DFT results

We ran r2SCAN meta-GGA on CdZn3TeSSe2 (Amm2) and found that its unit cell volume is 397.3 Å³ and its number of formula units Z is 2. We ran AM05 on TaTiFe4 (F-43m) and found that its unit cell volume (24 atoms) is 295.1 Å³. When B2 PdAl (Pm-3m) is calculated with PET-OMAD-S (machine-learned potential), the unit cell volume (Z = 1) is 28.15 Å³. When ErAu5 (F-43m) is calculated with SevenNet-0 (machine-learned potential), the unit cell volume (24 atoms) is 477.3 Å³. We ran r2SCAN+rVV10 on Ge2Ga2Te5 (P-3m1) and found that its unit cell volume (9 atoms) is 242.7 Å³ and its volume per atom is 26.97 Å³. We ran optB88-vdW on diiodine hexaoxide (IO3) (P-1) and found that its unit cell volume is 223.5 Å³ and its number of formula units Z is 4. When B2TaNbO8 (I-4m2) is calculated with r2SCAN meta-GGA, the unit cell volume is 215.4 Å³ and the number of formula units Z is 2. We ran HSE06 hybrid DFT on MgZn3S3Se (Amm2) and found that its unit cell volume is 342.9 Å³, its number of formula units Z is 2 and its volume per atom is 21.43 Å³. When Er4Co4BC3 (Fmmm) is calculated with MACE-MPA-0 (machine-learned potential), the unit cell volume is 720.1 Å³ and the number of atoms in the cell is 48. When delta-WN (P-6m2) is calculated with rev-vdW-DF2, the unit cell volume (2 atoms) is 20.38 Å³ and the volume per atom is 10.19 Å³. When In2Cu2Hf2Se5S (Pm) is calculated with PET-OMat-S (machine-learned potential), the unit cell volume is 293.1 Å³ and the number of formula units Z is 1. We ran r2SCAN meta-GGA on Ac3ThBi4 (Pm-3m) and found that its unit cell volume (8 atoms) is 311.4 Å³ and its volume per atom is 38.93 Å³. We ran r2SCAN+U on MoO(SO4) (P4/n) and found that its unit cell volume is 161.1 Å³, its number of atoms in the cell is 14 and its volume per atom is 11.51 Å³. When BaTa2Se6 (C2/m) is calculated with HSE06 hybrid DFT, the unit cell volume is 554.9 Å³ and the number of formula units Z is 2. We ran r2SCAN meta-GGA on Mo3Ni3P2S (P-62m) and found that its unit cell volume (Z = 1) is 109.8 Å³. We ran r2SCANh on Lu15AgBi16O48 (P1) and found that its unit cell volume is 1222 Å³ and its number of atoms in the cell is 80.